r2SCAN+rVV10 gives orthorhombic magnesium indium tin nitride (MgIn2SnN4) (space group Pmn21) a unit cell volume (16 atoms) of 234.1 Å³.
PBEsol gives monoclinic Zr4AsSe2S3 (space group C2/m) a unit cell volume (Z = 2) of 424.8 Å³ and a volume per atom of 21.24 Å³.
PBEsol gives rhombohedral In4PSb3 (space group R3m) a unit cell volume (hexagonal axes) of 773.1 Å³ and a number of formula units Z of 3.
r2SCAN+SOC gives tetragonal intermetallic CaAgGa3 (space group I-4m2) a unit cell volume (10 atoms) of 198.5 Å³.
PBEsol gives trigonal rubidium lithium rhodium chloride (Rb2LiRhCl6) (space group P-3m1) a unit cell volume (Z = 1) of 247.7 Å³.
r2SCAN gives orthorhombic titanium tungsten nitride (TiWN2) (space group Pnma) a unit cell volume (16 atoms) of 159.8 Å³ and a volume per atom of 9.990 Å³.
rev-vdW-DF2 predicts that hexagonal InBN2 (space group P-6m2) has a unit cell volume (Z = 1) of 58.00 Å³.
r2SCAN predicts that L12 Pt3Mg has a unit cell volume of 60.62 Å³, a number of formula units Z of 1 and a volume per atom of 15.15 Å³.
r2SCAN predicts that Mg2IrO4 (space group P2/m) has a unit cell volume (Z = 1) of 73.84 Å³ and a volume per atom of 10.55 Å³.
PBEsol predicts that FePdNi2 (space group Pmm2) has a unit cell volume of 94.26 Å³ and a number of atoms in the cell of 8.
r2SCAN predicts that hexagonal calcium magnesium aluminum silicide (Ca3Mg3AlSi2) (space group P-62m) has a unit cell volume (Z = 1) of 212.0 Å³ and a volume per atom of 23.56 Å³.
r2SCAN+rVV10 gives Rb6Zn2O5 (space group C2/m) a unit cell volume (Z = 2) of 564.5 Å³.
PBEsol gives trigonal mercury beryllium zinc telluride (HgBeZnTe3) (space group P3m1) a unit cell volume of 167.9 Å³ and a number of atoms in the cell of 6.
LDA gives Ca2SrPBi (space group P4/mmm) a unit cell volume (Z = 1) of 150.4 Å³.
r2SCAN predicts that orthorhombic copper cadmium gallium sulfide (CuCd2GaS4) (space group Pmn21) has a unit cell volume of 348.3 Å³ and a number of atoms in the cell of 16.
r2SCAN gives monoclinic ordered Tl2Cd0.5Hg0.5Se2 (space group P2/m) a unit cell volume (10 atoms) of 311.3 Å³.